First-principles data

hexagonal GaP by PET-OMat-S (machine-learned potential) → cell volume (4 atoms) 83.62 Å³
NaLiSiH₆ in #163 by r2SCAN → cell volume 174.8 Å³, number of atoms in the cell 18, volume per atom 9.710 Å³
RbNaTe in P4/nmm by HSE06 → cell volume 225.6 Å³, number of atoms in the cell 6
zinc-blende BP in F-43m by CHGNet 0.3.0 (machine-learned potential) → cell volume 93.64 Å³, number of atoms in the cell 8, volume per atom 11.70 Å³